| compound | symmetry | system | functional | remark | result |
|---|---|---|---|---|---|
| Fe2Si | P4/mmm, no. 123 | - | PBEsol | - | density of electronic states g(E) within roughly 0.4 eV on either side of the Fermi level 0.717 states/eV per atom; spin polarisation in the vicinity of the Fermi level 28.08 %; max. atomic spin moment ms 2.647 μB |
| Al4Cu3PtLa2 | P-4m2, no. 115 | Si at the Al position (site 2 of 3), sublattice concentration 1/16 | rev-vdW-DF2 | - | density of electronic states g(E) within roughly 0.4 eV on either side of the Fermi level 0.616 states/eV per atom |
| Ru6NbTi5 | Immm, no. 71 | neutral N in an interstitial position, periodic cell with 24 atoms | r²SCAN | - | density of electronic states g(E) within roughly 0.4 eV on either side of the Fermi level 0.402 states/eV per atom |
| BiSr4P2 | I-42d, no. 122 | La at the Sr position, sublattice concentration 1/16 | r²SCAN | - | density of electronic states g(E) within roughly 0.4 eV on either side of the Fermi level 0.674 states/eV per atom |
| In5NAs4 | Imm2, no. 44 | - | r²SCAN | - | density of electronic states g(E) within roughly 0.4 eV on either side of the Fermi level 0.043 states/eV per atom |
| Ag5Pd | Cmmm, no. 65 | Au at the Pd position, sublattice concentration 1/6 | PBEsol | doubtful | density of electronic states g(E) within roughly 0.4 eV on either side of the Fermi level 0.278 states/eV per atom |
| Sn4Rh | C2/m, no. 12 | neutral Sn vacancy, periodic cell with 30 atoms | HSEsol | - | density of electronic states g(E) within roughly 0.4 eV on either side of the Fermi level 0.377 states/eV per atom |
| α-HgNa | - | at 3 GPa | PBEsol | - | density of electronic states g(E) within roughly 0.4 eV on either side of the Fermi level 0.369 states/eV per atom |
| GaInMo2O8 | Imm2, no. 44 | at 2.5 GPa | r²SCAN | - | density of electronic states g(E) within roughly 0.4 eV on either side of the Fermi level 0.236 states/eV per atom; spin polarisation in the vicinity of the Fermi level 79.55 %; max. atomic spin moment ms 1.228 μB |
| AlNiCoSi2 | P2/m, no. 10 | 1/1 superlattice | v2-sregTM | - | density of electronic states g(E) within roughly 0.4 eV on either side of the Fermi level 0.249 states/eV per atom |
| Sn2Pt4LaCa | P-6m2, no. 187 | In at the Sn position, sublattice concentration 1/8 | PBEsol | - | density of electronic states g(E) within roughly 0.4 eV on either side of the Fermi level 0.498 states/eV per atom |
| Sn4Cu3MgCa2 | C222, no. 21 | - | r²SCAN | - | density of electronic states g(E) within roughly 0.4 eV on either side of the Fermi level 0.347 states/eV per atom |